Simulation summary

GaCaSbO5 [#15] by r2SCAN shifted to the HSE06 gap => direct optical absorption onset E_onset at 1 μm⁻¹ 4.82 eV, calculated onset–gap separation (E_onset − E_gap) 0.47 eV, direct optical absorption onset E_onset at 10 μm⁻¹ 5.46 eV, α at 589 nm (direct transitions only) 0.00 per μm, ideal solar cell efficiency for a 0.5 μm thick absorber with direct absorption only 0.0 %
LiBaPuO5 [C2/c] by r2SCAN shifted to the HSE06 gap => direct optical absorption onset E_onset at 1 μm⁻¹ 3.36 eV, calculated onset–gap separation (E_onset − E_gap) 0.24 eV, direct optical absorption onset E_onset at 10 μm⁻¹ 3.53 eV, α at 589 nm (direct transitions only) 0.00 per μm, ideal solar cell efficiency for a 0.5 μm thick absorber with direct absorption only 2.0 %
KTeF5 (potassium pentafluorotellurate) [#57] by r2SCAN shifted to the HSE06 gap => direct optical absorption onset E_onset at 1 μm⁻¹ 7.18 eV, calculated onset–gap separation (E_onset − E_gap) 0.30 eV, direct optical absorption onset E_onset at 10 μm⁻¹ 7.26 eV, α at 589 nm (direct transitions only) 0.00 per μm, ideal solar cell efficiency for a 0.5 μm thick absorber with direct absorption only 0.0 %
CdCeCl6 [#12] by r2SCAN+rVV10 shifted to the HSE06 gap => direct optical absorption onset E_onset at 1 μm⁻¹ 3.01 eV, calculated onset–gap separation (E_onset − E_gap) 0.17 eV, direct optical absorption onset E_onset at 10 μm⁻¹ 3.11 eV, α at 589 nm (direct transitions only) 0.00 per μm, ideal solar cell efficiency for a 0.5 μm thick absorber with direct absorption only 4.4 %
Np2HgCl6 [#12] by r2SCAN+rVV10 shifted to the HSE06 gap => direct optical absorption onset E_onset at 1 μm⁻¹ 3.48 eV, calculated onset–gap separation (E_onset − E_gap) 0.00 eV, direct optical absorption onset E_onset at 10 μm⁻¹ 4.49 eV, α at 589 nm (direct transitions only) 0.00 per μm, ideal solar cell efficiency for a 0.5 μm thick absorber with direct absorption only 1.1 %
CeH2P2O6 [#164] by r2SCAN+rVV10 shifted to the HSE06 gap => direct optical absorption onset E_onset at 1 μm⁻¹ 3.41 eV, calculated onset–gap separation (E_onset − E_gap) 0.17 eV, direct optical absorption onset E_onset at 10 μm⁻¹ 3.74 eV, α at 589 nm (direct transitions only) 0.00 per μm, ideal solar cell efficiency for a 0.5 μm thick absorber with direct absorption only 1.6 %
C6H11BrN2O [#2] by r2SCAN+rVV10 shifted to the HSE06 gap => direct optical absorption onset E_onset at 1 μm⁻¹ 3.93 eV, calculated onset–gap separation (E_onset − E_gap) 0.08 eV, direct optical absorption onset E_onset at 10 μm⁻¹ 3.99 eV, α at 589 nm (direct transitions only) 0.00 per μm, ideal solar cell efficiency for a 0.5 μm thick absorber with direct absorption only 0.1 %
C5H8NO3PS [#14] by r2SCAN+rVV10 shifted to the HSE06 gap => direct optical absorption onset E_onset at 1 μm⁻¹ 3.68 eV, calculated onset–gap separation (E_onset − E_gap) 0.09 eV, direct optical absorption onset E_onset at 10 μm⁻¹ 5.51 eV, α at 589 nm (direct transitions only) 0.00 per μm, ideal solar cell efficiency for a 0.5 μm thick absorber with direct absorption only 0.6 %
TcLaBaN4 [#11] by r2SCAN shifted to the HSE06 gap => direct optical absorption onset E_onset at 1 μm⁻¹ 2.99 eV, calculated onset–gap separation (E_onset − E_gap) 0.15 eV, direct optical absorption onset E_onset at 10 μm⁻¹ 3.41 eV, α at 589 nm (direct transitions only) 0.00 per μm, ideal solar cell efficiency for a 0.5 μm thick absorber with direct absorption only 4.7 %
CoAgTlCl4 [#82] by r2SCAN+U+rVV10 shifted to the HSE06 gap => direct optical absorption onset E_onset at 1 μm⁻¹ 3.87 eV, calculated onset–gap separation (E_onset − E_gap) 0.14 eV, direct optical absorption onset E_onset at 10 μm⁻¹ 5.27 eV, α at 589 nm (direct transitions only) 0.00 per μm, ideal solar cell efficiency for a 0.5 μm thick absorber with direct absorption only 0.1 %
ScAgO2 [#194] by r2SCAN shifted to the HSE06 gap => direct optical absorption onset E_onset at 1 μm⁻¹ 4.47 eV, calculated onset–gap separation (E_onset − E_gap) 0.92 eV, direct optical absorption onset E_onset at 10 μm⁻¹ 4.52 eV, α at 589 nm (direct transitions only) 0.00 per μm, ideal solar cell efficiency for a 0.5 μm thick absorber with direct absorption only 0.0 %
VOF3 (vanadium oxytrifluoride) [#76] by r2SCAN shifted to the HSE06 gap => direct optical absorption onset E_onset at 1 μm⁻¹ 5.22 eV, calculated onset–gap separation (E_onset − E_gap) 0.08 eV, direct optical absorption onset E_onset at 10 μm⁻¹ 5.39 eV, α at 589 nm (direct transitions only) 0.00 per μm, ideal solar cell efficiency for a 0.5 μm thick absorber with direct absorption only 0.0 %
K2Sr(SO4)2 [R-3m] by r2SCAN shifted to the HSE06 gap => direct optical absorption onset E_onset at 1 μm⁻¹ 8.53 eV, calculated onset–gap separation (E_onset − E_gap) 0.61 eV, direct optical absorption onset E_onset at 10 μm⁻¹ 9.43 eV, α at 589 nm (direct transitions only) 0.00 per μm, ideal solar cell efficiency for a 0.5 μm thick absorber with direct absorption only 0.0 %
Nb2HoCs3O8 [#164] by r2SCAN shifted to the HSE06 gap (remark: 4f levels left out) => direct optical absorption onset E_onset at 1 μm⁻¹ 6.13 eV, calculated onset–gap separation (E_onset − E_gap) 0.13 eV, direct optical absorption onset E_onset at 10 μm⁻¹ 6.53 eV, α at 589 nm (direct transitions only) 0.00 per μm, ideal solar cell efficiency for a 0.5 μm thick absorber with direct absorption only 0.0 %
Mo3U3Cs4O20 [#1] by r2SCAN shifted to the HSE06 gap => direct optical absorption onset E_onset at 1 μm⁻¹ 4.20 eV, calculated onset–gap separation (E_onset − E_gap) 0.01 eV, direct optical absorption onset E_onset at 10 μm⁻¹ 4.68 eV, α at 589 nm (direct transitions only) 0.00 per μm, ideal solar cell efficiency for a 0.5 μm thick absorber with direct absorption only 0.0 %
C8H16N2O6 [#14] by r2SCAN+rVV10 shifted to the HSE06 gap => direct optical absorption onset E_onset at 1 μm⁻¹ 4.59 eV, calculated onset–gap separation (E_onset − E_gap) 0.02 eV, direct optical absorption onset E_onset at 10 μm⁻¹ 4.94 eV, α at 589 nm (direct transitions only) 0.00 per μm, ideal solar cell efficiency for a 0.5 μm thick absorber with direct absorption only 0.0 %
C22H18CuEr2N2O18 [#2] by r2SCAN+rVV10 shifted to the HSE06 gap (remark: 4f levels left out) => direct optical absorption onset E_onset at 1 μm⁻¹ 4.70 eV, calculated onset–gap separation (E_onset − E_gap) 0.58 eV, direct optical absorption onset E_onset at 10 μm⁻¹ 5.49 eV, α at 589 nm (direct transitions only) 0.00 per μm, ideal solar cell efficiency for a 0.5 μm thick absorber with direct absorption only 0.0 %
CaZrO3 (calcium zirconate) [#167] by r2SCAN shifted to the HSE06 gap => direct optical absorption onset E_onset at 1 μm⁻¹ 5.78 eV, calculated onset–gap separation (E_onset − E_gap) 0.27 eV, direct optical absorption onset E_onset at 10 μm⁻¹ 5.99 eV, α at 589 nm (direct transitions only) 0.00 per μm, ideal solar cell efficiency for a 0.5 μm thick absorber with direct absorption only 0.0 %
CaAg2Cs2Br6 [#12] by r2SCAN+rVV10 shifted to the HSE06 gap => direct optical absorption onset E_onset at 1 μm⁻¹ 4.01 eV, calculated onset–gap separation (E_onset − E_gap) 0.24 eV, direct optical absorption onset E_onset at 10 μm⁻¹ 4.72 eV, α at 589 nm (direct transitions only) 0.00 per μm, ideal solar cell efficiency for a 0.5 μm thick absorber with direct absorption only 0.0 %
CsSbO5H4 [#2] by r2SCAN shifted to the HSE06 gap => direct optical absorption onset E_onset at 1 μm⁻¹ 5.79 eV, calculated onset–gap separation (E_onset − E_gap) 0.36 eV, direct optical absorption onset E_onset at 10 μm⁻¹ 6.48 eV, α at 589 nm (direct transitions only) 0.00 per μm, ideal solar cell efficiency for a 0.5 μm thick absorber with direct absorption only 0.0 %
C8H9N3O2 [#2] by r2SCAN+rVV10 shifted to the HSE06 gap => direct optical absorption onset E_onset at 1 μm⁻¹ 4.40 eV, calculated onset–gap separation (E_onset − E_gap) 0.12 eV, direct optical absorption onset E_onset at 10 μm⁻¹ 4.43 eV, α at 589 nm (direct transitions only) 0.00 per μm, ideal solar cell efficiency for a 0.5 μm thick absorber with direct absorption only 0.0 %
AgNa3Cl4 [#139] by r2SCAN shifted to the HSE06 gap => direct optical absorption onset E_onset at 1 μm⁻¹ 5.25 eV, calculated onset–gap separation (E_onset − E_gap) 1.60 eV, direct optical absorption onset E_onset at 10 μm⁻¹ 5.77 eV, α at 589 nm (direct transitions only) 0.00 per μm, ideal solar cell efficiency for a 0.5 μm thick absorber with direct absorption only 0.0 %
Li2ScReN4 [I212121] by r2SCAN shifted to the HSE06 gap => direct optical absorption onset E_onset at 1 μm⁻¹ 3.43 eV, calculated onset–gap separation (E_onset − E_gap) 0.26 eV, direct optical absorption onset E_onset at 10 μm⁻¹ 3.77 eV, α at 589 nm (direct transitions only) 0.00 per μm, ideal solar cell efficiency for a 0.5 μm thick absorber with direct absorption only 1.6 %
BaB2Se4 [#9] by r2SCAN+rVV10 shifted to the HSE06 gap => direct optical absorption onset E_onset at 1 μm⁻¹ 3.06 eV, calculated onset–gap separation (E_onset − E_gap) 0.14 eV, direct optical absorption onset E_onset at 10 μm⁻¹ 3.57 eV, α at 589 nm (direct transitions only) 0.00 per μm, ideal solar cell efficiency for a 0.5 μm thick absorber with direct absorption only 3.7 %
ThAgCsSe3 [#63] by r2SCAN+rVV10 shifted to the HSE06 gap => direct optical absorption onset E_onset at 1 μm⁻¹ 3.07 eV, calculated onset–gap separation (E_onset − E_gap) 0.29 eV, direct optical absorption onset E_onset at 10 μm⁻¹ 3.59 eV, α at 589 nm (direct transitions only) 0.00 per μm, ideal solar cell efficiency for a 0.5 μm thick absorber with direct absorption only 4.1 %
C18H14O2 [P-1] by r2SCAN+rVV10 shifted to the HSE06 gap => direct optical absorption onset E_onset at 1 μm⁻¹ 2.87 eV, calculated onset–gap separation (E_onset − E_gap) 0.09 eV, direct optical absorption onset E_onset at 10 μm⁻¹ 3.47 eV, α at 589 nm (direct transitions only) 0.00 per μm, ideal solar cell efficiency for a 0.5 μm thick absorber with direct absorption only 5.9 %
SrSeO3 (strontium selenite) [#14] by r2SCAN shifted to the HSE06 gap => direct optical absorption onset E_onset at 1 μm⁻¹ 5.95 eV, calculated onset–gap separation (E_onset − E_gap) 0.05 eV, direct optical absorption onset E_onset at 10 μm⁻¹ 6.11 eV, α at 589 nm (direct transitions only) 0.00 per μm, ideal solar cell efficiency for a 0.5 μm thick absorber with direct absorption only 0.0 %
LuAgC2O6 [#15] by r2SCAN shifted to the HSE06 gap => direct optical absorption onset E_onset at 1 μm⁻¹ 5.64 eV, calculated onset–gap separation (E_onset − E_gap) 0.75 eV, direct optical absorption onset E_onset at 10 μm⁻¹ 7.01 eV, α at 589 nm (direct transitions only) 0.00 per μm, ideal solar cell efficiency for a 0.5 μm thick absorber with direct absorption only 0.0 %
C10H21NO7 [#4] by r2SCAN+rVV10 shifted to the HSE06 gap => direct optical absorption onset E_onset at 1 μm⁻¹ 6.66 eV, calculated onset–gap separation (E_onset − E_gap) 0.14 eV, direct optical absorption onset E_onset at 10 μm⁻¹ 7.02 eV, α at 589 nm (direct transitions only) 0.00 per μm, ideal solar cell efficiency for a 0.5 μm thick absorber with direct absorption only 0.0 %
CaTlRbF4 [#107] by r2SCAN shifted to the HSE06 gap => direct optical absorption onset E_onset at 1 μm⁻¹ 5.48 eV, calculated onset–gap separation (E_onset − E_gap) 0.00 eV, direct optical absorption onset E_onset at 10 μm⁻¹ 5.50 eV, α at 589 nm (direct transitions only) 0.00 per μm, ideal solar cell efficiency for a 0.5 μm thick absorber with direct absorption only 0.0 %
ordered K1.5Li0.5Se [#72] by r2SCAN+rVV10 shifted to the HSE06 gap => direct optical absorption onset E_onset at 1 μm⁻¹ 3.04 eV, calculated onset–gap separation (E_onset − E_gap) 0.08 eV, direct optical absorption onset E_onset at 10 μm⁻¹ 3.77 eV, α at 589 nm (direct transitions only) 0.00 per μm, ideal solar cell efficiency for a 0.5 μm thick absorber with direct absorption only 4.2 %
CH3Cl3Sn [#62] by r2SCAN+rVV10 shifted to the HSE06 gap => direct optical absorption onset E_onset at 1 μm⁻¹ 5.10 eV, calculated onset–gap separation (E_onset − E_gap) 0.02 eV, direct optical absorption onset E_onset at 10 μm⁻¹ 5.58 eV, α at 589 nm (direct transitions only) 0.00 per μm, ideal solar cell efficiency for a 0.5 μm thick absorber with direct absorption only 0.0 %